Calculated properties

Calculations on ordered HgSe0.5S0.5 in P-4m2, No. 115 with WC yield an energy relative to the composition-weighted average of HgS and HgSe in their F-43m forms of 5.584 meV per atom.